Simulation summary

crystal & space group & system & lab value & method & remark & result \\
\hline
LaYAl2O6 & Pmc21 & - & - & DFT-HSE06 & - & computed smallest direct band-gap energy Eg,dir 6.40 eV \\
B1 sodium hydride & - & conduction electrons & - & HSE06+SOC & - & Seebeck coefficient at 600 K and a carrier concentration of 1e+18 cm⁻³ -635 uV/K; Seebeck coefficient at 600 K and a carrier concentration of 1e+19 cm⁻³ -437 uV/K; Seebeck coefficient at 600 K and a carrier concentration of 1e+20 cm⁻³ -244 uV/K; Seebeck coefficient at 600 K and a carrier concentration of 1e+21 cm⁻³ -86 uV/K \\
Zn2TeSe & P-4m2 & F on Se's site & - & DFT-HSE06 & - & (+/−) defect level above the top of the valence band 1.57 eV; (+/−) defect level below the bottom of the conduction band 0.42 eV \\
C10H14MnO9 & P-1 & - & - & r2SCAN+rVV10 shifted to the HSE06 gap & - & direct absorption onset at α = 1 μm⁻¹ 5.37 eV; computed absorption onset relative to the band gap 0.76 eV; direct absorption onset at α = 10 μm⁻¹ 5.86 eV; 589 nm absorption coefficient due to k-conserving transitions 0.00 per μm; η_max of an ideal 0.5 μm thick solar cell (direct transitions only) 0.0 % \\
CeNiPuO6 & P-31c & - & - & r2SCAN+U & - & mh (∥ ab) 20 mₑ; hole effective mass along [001] 20 mₑ \\
Ni(111) on AlN(11−20) (wurtzite structure) & - & - & - & r2SCAN+rVV10 & this method failed its lab check & ideal work of separation (W_sep) 2.31 J/m^2; Wad (capped at 2γ_metal) 2.31 J/m^2; wetting angle 94 ° \\
arsenic telluride & P-31c & - & As2Te3 (monoclinic, C2/m): band gap 1.0 eV (0 K) & DFT-HSE06 & - & computed smallest direct band-gap energy Eg,dir 0.79 eV \\
CaLaRh2Ga4 & Amm2 & - & - & DFT-r2SCAN & metallic, and in good metals electrons carry most of the heat & Pugh ratio (K/G) 2.74; compressional wave velocity 3.99 km/s; transverse acoustic velocity 1.97 km/s; Debye sound velocity vD 2.22 km/s; θD 245 K; minimum lattice thermal conductivity κ_min 0.61 W/m-K \\
TiGeO4 & Cm & - & - & DFT-PBEsol & - & average volume per atom 11.5 Å³/atom \\
Co2Ni2Rh & C2/m & - & - & DFT-r2SCAN & - & logarithmic volume derivative of the magnetic moment 0.52; K 225 GPa \\
film of TiGa3(101) [I4/mmm] on Pd2Si(11-21) [P-62m] & - & - & - & r2SCAN+rVV10 & - & separation work 3.11 J/m^2; smallest cross-interface atomic separation 2.53 Å; interfacial contact potential -0.623 eV \\
Cs3RhO3 & Cmcm & - & - & r2SCAN+SOC & - & valence-band spin splitting 0.00 meV; linear-in-k valence-band spin-splitting parameter 0.00 eV Å; spin splitting ΔCB 0.00 meV; conduction-band spin-splitting coefficient α 0.00 eV Å \\
BaMn2O4 & I41/a & - & - & DFT-r2SCAN & - & magnetization M 0.00 μB/atom \\
BaNiGe2 & R-3m & - & - & WC & - & density of states within about 0.2 eV of the Fermi energy 0.440 states/eV per atom; Fermi velocity averaged over the Fermi surface 5.145 10⁵ m/s \\
K2PaNbO6 & P4mm & - & - & r2SCAN+SOC & - & valence-band spin splitting 130 meV; linear-in-k valence-band spin-splitting parameter 0.59 eV Å; spin splitting ΔCB 53 meV \\
ScInS3 & Cmc21 & - & - & the study of doping limits (r2SCAN+rVV10, against HSE06's band edges) & - & n-type Fermi-level pinning position below the conduction band edge 0.19 eV; p-type doping limit relative to the valence band maximum 0.48 eV \\
MoNbC & P-31m & random mixed crystal & - & DFT-r2SCAN & - & mean nearest-neighbour Mo–C distance 2.13 Å; mean nearest-neighbour Nb–C distance 2.17 Å \\
Sc3NiGe3 & C2/m & - & - & DFT-r2SCAN & - & Sc 3d orbital occupancy per atom 1.9; occupied Sc 3d band centre relative to EF -1.92 eV; Ni 3d orbital occupancy per atom 8.9; occupied Ni 3d band centre relative to EF -2.17 eV; Ge 4s orbital occupancy per atom 1.4; occupied Ge 4s band centre relative to EF -9.07 eV \\
KNbSiO5 & C2/c & - & - & DFT-r2SCAN & - & computed bandgap 3.28 eV \\
La2Cl5 & P21/m & - & - & r2SCAN+rVV10 & - & average self-force constant of La 128 N/m; average self-force constant of Cl 64 N/m \\
film of NaF(100) [Fm-3m] on La2SiO5(100) [P21/c], coincidence cell 2 & - & - & - & r2SCAN+rVV10 & - & separation work 0.761 J/m^2; smallest cross-interface atomic separation 2.32 Å; interface dipole barrier -0.0468 eV \\
InGa2BSb4 & R3m & - & - & DFT (LDA) & - & formation energy per atom 0.17 eV/atom \\
Fe3Al2Ge & P-3m1 & (10-10) surface & - & DFT-r2SCAN & - & electron work function 4.43 eV \\
GeNb3S6 & P63/mcm & - & - & DFT-r2SCAN & - & vibrational free energy at 50 K 45 meV atom⁻¹; vibrational free energy at 100 K 43 meV atom⁻¹; vibrational free energy at 200 K 30 meV atom⁻¹; vibrational free energy at 298 K 7 meV atom⁻¹; vibrational free energy at 600 K -101 meV atom⁻¹; vibrational free energy at 1000 K -304 meV atom⁻¹ \\